Calculated properties

Task: estimate the GW (G0W0@r²SCAN) result for BaSi₆ON₈ [Imm2].
Answer: theoretical minimum direct band gap 6.52 eV, Z factor at the valence band edge 0.80, quasiparticle renormalization factor Z at the CBM 0.84, bandgap calculated with spin–orbit coupling (SOC) 6.43 eV and theoretical SOC-corrected minimum direct gap 6.52 eV

Q: What does hybrid DFT (HSE06) give for PdU2S4 [Fdd2]?
A: The theoretical minimum direct band gap is 1.11 eV.

Q: What does r²SCAN+rVV10 give for Na₂CdUSe₄ [P2/m]?
A: The theoretical minimum direct band gap is 0.66 eV.

Task: estimate the r²SCAN+rVV10 result for Li2C2 [P63/mmc].
Answer: theoretical minimum direct band gap 3.38 eV

Q: What does hybrid DFT (HSE06) give for Ac₂GeI₂ [P3̄m1]?
A: The theoretical minimum direct band gap is 0.84 eV, the bandgap calculated with spin–orbit coupling (SOC) is 0.75 eV and the theoretical SOC-corrected minimum direct gap is 0.76 eV.

Task: estimate the hybrid DFT (HSE06) result for Cs₄Pb₃F₁₀ [I4/mmm].
Answer: theoretical minimum direct band gap 4.09 eV

Q: What does hybrid DFT (HSE06) give for Rb₂NaIn₃Br₆ [C2/m]?
A: The theoretical minimum direct band gap is 3.33 eV and the bandgap calculated with spin–orbit coupling (SOC) is 3.20 eV.

Q: What does r²SCAN+rVV10 give for K₃AgNp₂S₆ [C2/m]?
A: The theoretical minimum direct band gap is 1.05 eV.

Q: What does GW (G0W0@HSE06) give for BaZn2P2 [I4/mmm]?
A: The theoretical minimum direct band gap is 1.25 eV, the Z factor at the valence band edge is 0.78, the quasiparticle renormalization factor Z at the CBM is 0.80, the bandgap calculated with spin–orbit coupling (SOC) is 0.83 eV and the theoretical SOC-corrected minimum direct gap is 1.24 eV.

Q: What does HSE06+D3 give for Li₆SrBi₂Te [R3m]?
A: The theoretical minimum direct band gap is 2.01 eV, the crystallographic density D_x is 5.51 g/cc and the E_hull (compound itself excluded from the hull) is 22 meV atom⁻¹.

Q: What does hybrid DFT (HSE06) give for EuGd2Te4 [Pnma]?
A: The theoretical minimum direct band gap is 1.37 eV.

Task: estimate the hybrid DFT (HSE06) result for LiSrYS₃ [C2/m].
Answer: theoretical minimum direct band gap 2.78 eV and bandgap calculated with spin–orbit coupling (SOC) 2.61 eV

Q: What does hybrid DFT (HSE06) give for K₃Sb₂(NO₃)₂F₇ [C2/m]?
A: The theoretical minimum direct band gap is 4.96 eV, the bandgap calculated with spin–orbit coupling (SOC) is 4.94 eV and the theoretical SOC-corrected minimum direct gap is 4.96 eV.

Task: estimate the hybrid DFT (HSE06) result for CeIn2PuSe4 [P2/m].
Answer: theoretical minimum direct band gap 1.50 eV

Q: What does hybrid DFT (HSE06) give for DyAsO4 [I41/amd] (remark: 4f levels left out)?
A: The theoretical minimum direct band gap is 6.08 eV.

Q: What does hybrid DFT (HSE06) give for Ba2Ga6O11 [Pnnm]?
A: The theoretical minimum direct band gap is 4.61 eV and the bandgap calculated with spin–orbit coupling (SOC) is 4.54 eV.